| formula | symmetry | system | experimental value | method | result |
|---|---|---|---|---|---|
| In2HgTe4 | I-42m | structure relaxed with r2SCAN+rVV10 | band gap = 0.9 eV (defect stannite, single crystal, 300 K, direct, E perpendicular to c, electroreflectance) | G0W0@r²SCAN, plus r²SCAN's shift by spin-orbit coupling | calculated minimum direct band gap 1.09 eV |
| YSe2 | Immm | - | - | HSE06 | calculated minimum direct band gap 1.49 eV; bandgap calculated with spin–orbit coupling (SOC) 0.89 eV |
| NpAg2KCl8 | P-1 | - | - | HSE06 | calculated minimum direct band gap 0.31 eV |
| InBi3S6 | R3m | - | - | HSE06 | calculated minimum direct band gap 1.46 eV |
| LiHI3 | P-1 | - | - | HSE06 | calculated minimum direct band gap 2.74 eV; bandgap calculated with spin–orbit coupling (SOC) 2.26 eV; calculated E_g^dir (with SOC) 2.54 eV |
| Ba2CoB2O6 | C2/m | - | - | r²SCAN+U | calculated minimum direct band gap 3.42 eV |
| C24H8O6 | P21/c | - | - | HSE06 | calculated minimum direct band gap 1.59 eV; bandgap calculated with spin–orbit coupling (SOC) 1.59 eV |
| W2Sr2N5 | C2/m | - | - | HSE06 | calculated minimum direct band gap 0.94 eV; calculated density 7.29 g cm⁻³; ΔE vs. competing phases 39 meV per atom |
| wurtzite MgSe | P63mc | - | MgSe (zinc blende, F-43m): band gap = 4.05 eV (300 K); MgSe (zincblende, F-43m): band gap = 4.0 eV | GW (G0W0@r²SCAN) | calculated minimum direct band gap 4.62 eV; Z_VBM 0.79; Z(CBM) 0.83; bandgap calculated with spin–orbit coupling (SOC) 4.52 eV; calculated E_g^dir (with SOC) 4.52 eV |
| AmNaRb2F6 | I4/m | - | - | HSE06 | calculated minimum direct band gap 3.62 eV |
| C18H12Br2S4 | P21/c | - | - | HSE06 | calculated minimum direct band gap 2.48 eV; bandgap calculated with spin–orbit coupling (SOC) 2.24 eV |
| SnAl5Ac3O14 | P321 | - | - | HSE06 | calculated minimum direct band gap 5.61 eV; bandgap calculated with spin–orbit coupling (SOC) 5.49 eV; calculated E_g^dir (with SOC) 5.60 eV |
| Li3Ni4FeO8 | P-1 | - | - | HSE06 | calculated minimum direct band gap 2.19 eV |
| Ag3LaS3 | R-3 | - | - | HSE06 | calculated minimum direct band gap 2.28 eV; calculated density 5.73 g cm⁻³; ΔE vs. competing phases 22 meV per atom |
| Pu2Rb2O5 | P4/mmm | - | - | HSE06 | calculated minimum direct band gap 2.62 eV |
| tetragonal CaTiO3 | I4/mcm | - | CaTiO3 (orthorhombic perovskite, Pnma): smallest direct gap = 3.5 eV (Gamma-Gamma, approximate); CaTiO3 (perovskite, Pnma): density = 4.044 g/cm³ (at STP) | HSE06 | calculated minimum direct band gap 3.86 eV; calculated density 4.06 g cm⁻³; ΔE vs. competing phases 16 meV per atom |
| Bi4Te2O16I2Cl2 | Cc | - | - | HSE06 | calculated minimum direct band gap 4.34 eV; bandgap calculated with spin–orbit coupling (SOC) 3.85 eV; calculated E_g^dir (with SOC) 3.85 eV |
| NaAgC2N2 | C2/c | - | - | HSE06 | calculated minimum direct band gap 3.89 eV; bandgap calculated with spin–orbit coupling (SOC) 3.69 eV |
| Tl4Si2Te5Se | P21 | - | - | HSE06 | calculated minimum direct band gap 1.06 eV |
| GaMgAgTe3 | Cm | - | - | HSE06 | calculated minimum direct band gap 1.08 eV; bandgap calculated with spin–orbit coupling (SOC) 0.96 eV |
| InSrLiO3 | P21/m | - | - | HSE06 | calculated minimum direct band gap 4.32 eV; bandgap calculated with spin–orbit coupling (SOC) 4.25 eV |
| V2CrO6 | C2 | - | - | HSE06 | calculated minimum direct band gap 2.74 eV |
| TaOBr2 | C2/m | - | - | HSE06 | calculated minimum direct band gap 1.96 eV |
| C8H10Br3Cu2NO2 | P-1 | - | - | HSE06 | calculated minimum direct band gap 1.40 eV; bandgap calculated with spin–orbit coupling (SOC) 1.37 eV; calculated E_g^dir (with SOC) 1.39 eV |